Compound & Symmetry & System & Functional & Result & measured \\
\hline
Th2Zn17-type Y2Co17 & - & - & r²SCAN & energy above the convex hull 0.0 meV/atom; crystal binding energy relative to isolated atoms 4.73 eV/atom; DOS at EF 0.89 per eV per atom; bare electronic specific heat coefficient γ 39.7 mJ/(mol K²); mass density 8.21 g/cm^3 & Y2Co17 (phase not stated): density 8.03 g/cm³ \\
orthorhombic La4PtSn8 & Pmm2 & - & r²SCAN & energy above the convex hull 22 meV/atom; crystal binding energy relative to isolated atoms 4.43 eV/atom; DOS at EF 0.36 per eV per atom; bare electronic specific heat coefficient γ 10.9 mJ/(mol K²); mass density 7.57 g/cm^3; SOC-corrected formation energy -0.773 eV/atom & - \\
tetragonal Y5FeAg4 & P4/mmm & - & PBEsol+DMFT & electronic specific-heat coefficient γ 31.03 mJ/(mol K²) & - \\
orthorhombic ZrTi4In & Cmmm & - & r²SCAN & energy above the convex hull 35 meV/atom; crystal binding energy relative to isolated atoms 4.59 eV/atom; DOS at EF 0.92 per eV per atom; bare electronic specific heat coefficient γ 13.08 mJ/(mol K²); mass density 5.80 g/cm^3 & - \\
tetragonal Hf2NbTe2 & I4/mmm & - & PBEsol+DMFT & electronic specific-heat coefficient γ 5.405 mJ/(mol K²) & - \\
orthorhombic NbNi2Si2 & Fmmm & - & PBEsol+DMFT & electronic specific-heat coefficient γ 5.860 mJ/(mol K²) & - \\
Y6CrSi2S14 & P1 & - & r²SCAN & isochoric molar heat capacity at 50 K 110 J/(mol K); isochoric molar heat capacity at 100 K 288 J/(mol K); isochoric molar heat capacity at 200 K 451 J/(mol K); isochoric molar heat capacity at 298 K 511 J/(mol K); isochoric molar heat capacity at 600 K 557 J/(mol K); isochoric molar heat capacity at 1000 K 568 J/(mol K) & - \\
Sc2Se3 & Immm & - & r²SCAN & lowest optical phonon frequency at Γ (imaginary shown as negative) 77.32 cm-1; mean coefficient of linear thermal expansion at room temperature 11.44 ×10⁻⁶ K⁻¹; Grüneisen γ(300 K) 1.063; Cp at room temperature 119.05 J/(mol K); entropy at 298.15 K 172.15 J/(mol K) & - \\
monoclinic SrBi & C2/m & - & r2SCAN+rVV10 & energy above the convex hull 75 meV/atom; crystal binding energy relative to isolated atoms 3.19 eV/atom; DOS at EF 0.21 per eV per atom; bare electronic specific heat coefficient γ 0.98 mJ/(mol K²); mass density 6.74 g/cm^3; SOC-corrected formation energy -0.944 eV/atom & - \\
tetragonal La2Pt3AuAl4 & P-4m2 & - & r²SCAN & energy above the convex hull 15 meV/atom; crystal binding energy relative to isolated atoms 5.37 eV/atom; DOS at EF 0.67 per eV per atom; bare electronic specific heat coefficient γ 15.8 mJ/(mol K²); mass density 9.76 g/cm^3; SOC-corrected formation energy -1.098 eV/atom & - \\
HoCr6Ge6 & Amm2 & - & r²SCAN & S_vib(50 K) 31 J/(mol K); S_vib(100 K) 125 J/(mol K); S_vib(200 K) 294 J/(mol K); S_vib(298 K) 411 J/(mol K); S_vib(600 K) 629 J/(mol K); S_vib(1000 K) 793 J/(mol K) & - \\
Sr2Au2Sn & C2/c & - & r²SCAN & energy above the convex hull 21 meV/atom; crystal binding energy relative to isolated atoms 3.54 eV/atom; DOS at EF 0.23 per eV per atom; bare electronic specific heat coefficient γ 2.65 mJ/(mol K²); mass density 8.40 g/cm^3; SOC-corrected formation energy -0.798 eV/atom & - \\
CdSiSb2 & I-42d & - & r2SCAN+rVV10 & isochoric molar heat capacity at 50 K 39.6 J/(mol K); isochoric molar heat capacity at 100 K 65.6 J/(mol K); isochoric molar heat capacity at 200 K 86.4 J/(mol K); isochoric molar heat capacity at 298 K 93.2 J/(mol K); isochoric molar heat capacity at 600 K 98.0 J/(mol K); isochoric molar heat capacity at 1000 K 99.2 J/(mol K) & - \\
Fe6Al2SnPb3 & Imm2 & at 9 GPa & PBEsol+DMFT & electronic specific-heat coefficient γ 345.1 mJ/(mol K²) & - \\
tetragonal ZrCrIr6 & P4/mmm & lattice parameters set to VCrIr6 values & PBEsol+DMFT & electronic specific-heat coefficient γ 16.496 mJ/(mol K²) & - \\
tetragonal MoZn2Ga & P4/mmm & - & PBEsol+DMFT & electronic specific-heat coefficient γ 9.468 mJ/(mol K²) & - \\
orthorhombic K3Ga2As2 & Immm & - & r2SCAN+rVV10 & energy above the convex hull 0.0 meV/atom; crystal binding energy relative to isolated atoms 2.68 eV/atom; DOS at EF 0.27 per eV per atom; bare electronic specific heat coefficient γ 4.41 mJ/(mol K²); mass density 3.33 g/cm^3 & - \\
trigonal Bi2Sn2Te5 & P-3m1 & - & r2SCAN+rVV10 & S_vib(50 K) 99.0 J/(mol K); S_vib(100 K) 217.8 J/(mol K); S_vib(200 K) 361.8 J/(mol K); S_vib(298 K) 449.1 J/(mol K); S_vib(600 K) 604.8 J/(mol K); S_vib(1000 K) 719.1 J/(mol K) & - \\
monoclinic Ca3Ir3Ge8 & C2/m & - & r²SCAN & energy above the convex hull 115 meV/atom; crystal binding energy relative to isolated atoms 4.65 eV/atom; DOS at EF 0.28 per eV per atom; bare electronic specific heat coefficient γ 9.2 mJ/(mol K²); mass density 8.26 g/cm^3; SOC-corrected formation energy -0.453 eV/atom & - \\
Ti7Mn8Al & Pm-3m & double counting: fixed, bands: r2scan, kelvin: 600 & r2SCAN+DMFT at 600 K with a fixed double counting & DMFT magnetic-ion character of the band-edge states (lesser of the two edge values, 0 if there is no gap or a broad band defines it) 0.00 %; electronic heat capacity coefficient by DMFT 98 mJ/(mol K²) & - \\
monoclinic Ba3Sr & P2/m & - & r²SCAN & energy above the convex hull 0.0 meV/atom; crystal binding energy relative to isolated atoms 2.00 eV/atom; DOS at EF 0.82 per eV per atom; bare electronic specific heat coefficient γ 7.76 mJ/(mol K²); mass density 3.26 g/cm^3 & - \\
DyTiGe & - & (001) film, about 8 Å thick, with Sc for the outermost Dy & PBEsol+DMFT & electronic specific-heat coefficient γ 10.884 mJ/(mol K²) & - \\
Au5Zn8 with Pd substituted for 2 of the 10 Au atoms & - & - & r²SCAN & relative volume change upon formation from the pure elements -1.11 %; heat of formation -0.2485 eV/atom; energy above competing phases 0.0119 eV/atom & - \\
face-centered cubic platinum & - & - & PBEsol with the coupling to phonons & electronic specific heat coefficient γ 7.16 mJ/(mol K²) & Sommerfeld coefficient 6.8 mJ/(mol K²) (low-temperature calorimetry) \\